First-principles data

Compound; Space group; Case; Method; Remark; Result; expt.
KCN (potassium cyanide); R3m, no. 160; -; r²SCAN; -; "energy above hull 150 meV/atom; cohesive energy 4.77 eV/atom; density 1.87 g/cm³"; KCN (Fm-3m): density 1520 kg/m³, or 1.52 g/cm³ (289 K)
HfRuSi (hafnium ruthenium silicide); P-62m, no. 189; (0001)-oriented surface, Hf₃Si termination above Ru₃Si₂; r²SCAN; -; work function 4.2 eV; -
O (oxygen); P4₂/mnm, no. 136; pressurized to 8 GPa; rev-vdW-DF2; -; "reflectance at 589 nm 3.752 %; refractive index at 589 nm 1.480; extinction coefficient at 589 nm 0.016; refractive index at 193 nm 1.846; extinction coefficient at 193 nm 1.051"; O2 (solid) at ambient pressure: refractive index 1.25 (4 K)
Ca₃In₂(SeO₃)₆; R-3c, no. 167; -; r²SCAN; -; "electron density of states mass 2.1 m_e; effective density of conduction states at 300 K 7.6e+19 per cm³; distance to the next conduction band 0.00 eV; hole mass 26 m_e; hole density of states mass 23 m_e; effective density of valence states at 300 K 2.8e+21 per cm³"; -
CdGa₂S₂Se₂; P1, no. 1; at the lattice parameters of MnGa₂S₂Se₂; PBEsol; -; "shear modulus (Hill average) 23.21 GPa; Young's modulus (Hill average) 60.01 GPa; Poisson's ratio (Hill average) 0.293; longitudinal speed of sound in a polycrystal 3.986 km/s; transverse speed of sound in a polycrystal 2.158 km/s"; -
Rb₂Se₂O₇; C2/c, no. 15; -; r²SCAN; -; "smallest cell that fits GaN(0001) within 2% 246 Å²; strain at the best simple match to GaN(0001) 18.5 %"; -
Ag₂VF₇ (silver vanadium fluoride); C2/c, no. 15; -; r²SCAN; -; theoretical least direct gap 0.47 eV; -
melilite-type Pr₂Be₂GeO₇; -; -; r²SCAN; 4f levels left out; "gap slope with pressure 18.5 meV/GPa; theoretical gap slope with log volume -2.90 eV; theoretical least direct gap slope with log volume -2.90 eV; hydrostatic bulk modulus 157 GPa"; -